First-principles data

Task: estimate the r2SCAN+rVV10 result for the 121Sb Mössbauer parameters of Cs2Sb4S7 (#14).
Answer: mean isomer shift against InSb -3.78 mm/s

Q: What does r²SCAN give for BaLuCuSe3 (#63)?
A: The electron effective mass is 0.53 electron masses.

Q: What does r2SCAN+U give for Ba2CuHgO4 (P4/mmm)?
A: The mean Bader charge (Ba) is 1.55 e, the mean Bader charge (Cu) is 1.09 e, the mean Bader charge (Hg) is 0.67 e and the mean Bader charge (O) is -1.22 e.

Task: estimate the r²SCAN result for Ti4VCo5 (#123).
Answer: states at the Fermi level per eV per atom of its element (Ti 3d) 0.65, states at the Fermi level per eV per atom of its element (V 3d) 0.74 and states at the Fermi level per eV per atom of its element (Co 3d) 0.18

Task: estimate the r²SCAN result for VNiAl (#63).
Answer: colour CIELAB (L*) 78, colour CIELAB (a*) -2, colour CIELAB (b*) 4 and colour CIELAB (C*) 4

Q: What does r²SCAN give for CuNb2O6 (Pbcn)?
A: The shear modulus is 67.2 GPa, the Young's modulus is 172 GPa, the Poisson ratio is 0.28, the density is 5.64 g/cm³, the hydrostatic bulk modulus is 130 GPa and the universal anisotropy index is 0.15.
In the lab, CuNb2O6 (phase not stated) shows a density of 5.6 g/cm³.

Q: What does r²SCAN give for LaNi4Zn (#65)?
A: The elastic constant (C11) is 208 GPa, the elastic constant (C12) is 95.2 GPa, the elastic constant (C13) is 100 GPa, the elastic constant (C22) is 198 GPa, the elastic constant (C23) is 85.0 GPa and the elastic constant (C33) is 244 GPa.

Q: What does r2SCAN+rVV10 give for Cs2ThPo3 (#12)?
A: The field gradient Vzz (Th) is -2.10 ×10²¹ V/m², the field gradient's asymmetry (Th) is 0.38, the quadrupole coupling size (Th) is 158 MHz and the highest NQR line (Th) is 46.2 MHz.

Task: estimate the r²SCAN result for Ca4Pd3Zn (Pmm2).
Answer: volume 24 Å³ per atom

Task: estimate the GAM result for the (11-20) surface of MgSc2N (P63/mmc) (8.0 Å film).
Answer: work function 3.2 eV

Task: estimate the r²SCAN result for LaZn2Si2 (#123).
Answer: volume 19 Å³ per atom

Q: What does r²SCAN give for Ca3PdAg (#14)?
A: The states at the Fermi level is 0.54 per eV per atom.

Q: What does r²SCAN give for Hf migration by the interstitial mechanism in BN (zinc-blende, charge +2) (remark: this method missed its lab check)?
A: The migration barrier (in all three dimensions) is 3.82 eV.

Q: What does MS1 give for nitrogen-site carbon (C(N)) (next to 2 Hf, 2 Ti and 2 Zr) in HfZr2TiN2 (#38) (1 of 8 replaced) (remark: doubtful: it includes the strain energy of another functional's geometry)?
A: The substitution energy is 1.7 eV.

Task: estimate the r2SCAN+D4 result for the LiSbS2(10-11) surface (#148).
Answer: surface energy 0.3 J/m²

Task: estimate the SevenNet-l3i5+D3(BJ) (machine-learned potential) result for TaAsO5 (P4/n).
Answer: bulk modulus 70 GPa